DFT results

Formula, Symmetry, Functional, Remark, Result
Cs2MgZnAs2, P-4m2, r2SCAN+rVV10, -, total magnetic moment per formula unit 0.00 μB
MnB4, Pnnm, HSE06, other calculations of this phase find no net moment, total spin moment 0.74 μB/formula unit
Pd3RhNi, Cm, r2SCAN, another spin order may be lower, total magnetic moment 3.38 μB per formula unit
VPtTe4, P2/m, PBE, other calculations of this phase find no net moment, total magnetic moment per formula unit 1.67 μB
MnZnSn2As4, I-4, r2SCAN, -, magnetic moment per formula unit 0.00 μB
FeZn, P4/mmm, vdW-DF-cx, -, total magnetic moment per formula unit 2.28 μB
TiNiSi-type LaPtSn, Pnma, PBEsol, -, M_tot per f.u. 0.00 Bohr magnetons
Sr2TaN3, C2/c, r2SCAN, -, total spin moment 0.00 μB per formula unit
SrAcAlO4, I4mm, r2SCAN, -, net moment per formula unit 0.00 μB
SrGdO(BO3), Pnma, r2SCAN, -, net magnetic moment 0.00 μB per formula unit
IrMoO5, Cmc21, r2SCAN+rVV10, the magnetic order is undecided, total spin moment 0.69 μB per formula unit
TiFeAs, P4/nmm, PBEsol, the magnetic order is undecided, total magnetic moment 0.55 μB per formula unit
ZnFe3O6, R3, r2SCAN+U, -, magnetic moment per formula unit 0.00 μB
Mn2BiP2, P6_3/mmc, LDA, another spin order may be lower, magnetic moment 4.26 μB per formula unit
Li2HgS2, I4/mmm, PBEsol, -, magnetic moment 0.00 μB/formula unit
CsPO2F2, Imma, HSE06, -, total magnetic moment per formula unit 0.00 μB